- C10H8N2O5 (Ima2): r²SCAN + spin-orbit coupling bandgap (r2SCAN, SOC included) 1.38 eV